Computed values

rhombohedral SiB₂P₂ [R3m, no. 160], spin-restricted
functional: r2SCAN
ΔE_f: -0.22 eV atom⁻¹

orthorhombic ordered Ta₀.₅Nb₀.₅B₂ [Pmmm, no. 47]
functional: r2SCAN
ΔE_f: -0.72 eV atom⁻¹

monoclinic MnFr₂TeO₆ [C2/m, no. 12]
functional: r2SCAN+U
ΔE_f: -1.49 eV atom⁻¹

tetragonal MoWGe₂Si₂ [P4mm, no. 99]
functional: LDA
ΔE_f: -0.30 eV atom⁻¹

tetragonal Al₂GaV [I4/mmm, no. 139]
functional: r2SCAN
ΔE_f: -0.31 eV atom⁻¹

tetragonal NaKB₁₀C₂ [I4mm, no. 107]
functional: r2SCAN
ΔE_f: -0.19 eV atom⁻¹

monoclinic AgN₂O₄ [C2/m, no. 12]
functional: r2SCAN
ΔE_f: -0.15 eV atom⁻¹

monoclinic ZnGeBr₂F₂ [C2, no. 5]
functional: r2SCAN+rVV10
ΔE_f: -1.54 eV atom⁻¹

AgGaSe2 [P3m1]
functional: MACE-MPA-0 (machine-learned potential)
ΔE_f: -0.36 eV atom⁻¹
experiment: AgGaSe2 (I-42d): formation enthalpy = -239.4 kJ/mol (298 K, EMF)

trigonal lead metaniobate [P3̄1m, no. 162]
functional: r2SCAN
remark: doubtful: it includes the strain energy of another functional's geometry
ΔE_f: -2.49 eV atom⁻¹

orthorhombic C2S [Pna2₁, no. 33], spin-restricted
functional: r2SCAN
ΔE_f: -3.31 eV atom⁻¹
experiment: Ca2SiO4 (phase not stated): formation enthalpy = -538 kcal/mol, or -3.333 eV/atom (298 K)

AlHfC2 [P-6m2]
functional: r2SCAN
ΔE_f: -0.15 eV atom⁻¹

hexagonal NiCoC₂N₄ [P6̄m2, no. 187]
functional: r2SCAN+rVV10
ΔE_f: 0.04 eV atom⁻¹

cubic AlSc₃Cl₃ [Pm3̄m, no. 221]
functional: r2SCAN+rVV10
ΔE_f: -1.49 eV atom⁻¹

Mn3As2 [P42/mcm]
functional: r2SCAN
ΔE_f: -0.42 eV atom⁻¹

ScIr3C [Pm-3m]
functional: r2SCAN
ΔE_f: -0.27 eV atom⁻¹

PbIn2Zr2O4 [P-3m1]
functional: PBEsol
ΔE_f: -2.06 eV atom⁻¹

Bi2Te3 [R-3m]
functional: PBE+D4
ΔE_f: -0.23 eV atom⁻¹
experiment: formation enthalpy = -77.4 kJ/mol (298 K)

monoclinic YLiTe₂ [P2₁/m, no. 11]
functional: PBE
ΔE_f: -1.30 eV atom⁻¹

LiNiFeF5 [C2/c]
functional: r2SCAN+U
ΔE_f: -2.52 eV atom⁻¹

post-perovskite calcium iridate
functional: r2SCAN
ΔE_f: -1.90 eV atom⁻¹

hexagonal LiLaGe [P6₃mc, no. 186]
functional: PBEsol
ΔE_f: -0.67 eV atom⁻¹

trigonal manganese chloride [P3̄m1, no. 164]
functional: r2SCAN+U
ΔE_f: -1.62 eV atom⁻¹
experiment: MnCl2 (hexagonal, R-3m): formation enthalpy = -481.3 kJ/mol

tetragonal MgBa₂F₆ [I4/m, no. 87]
functional: r2SCAN0
ΔE_f: -4.11 eV atom⁻¹